Calculated properties

r²SCAN gives CaCu$_{2}$In (space group P6$_{3}$/mmc) a shear modulus of 26 GPa and a Young's modulus of 67 GPa.
r2SCAN+rVV10 predicts that BaCaCdSb$_{2}$ (space group Cmc2$_{1}$) has a rms displacement at 298 K (Cd, a) of 0.107 Å, a rms displacement at 298 K (Cd, b) of 0.114 Å, a rms displacement at 298 K (Cd, c) of 0.128 Å, a rms displacement at 298 K (Sb, a) of 0.093 Å, a rms displacement at 298 K (Sb, b) of 0.101 Å and a rms displacement at 298 K (Sb, c) of 0.111 Å.
r2SCAN+rVV10 gives Nb2RuTe6 (space group C2/m) a magnetic moment of 0.0 μB per atom.
r²SCAN gives the Ca$_{6}$Ag$_{16}$N (100) surface (space group Im$\bar{3}$m) (terminated by a half-occupied layer of Ag, with Ca$_{2}$Ag$_{4}$ beneath) a work function of 3.5 eV.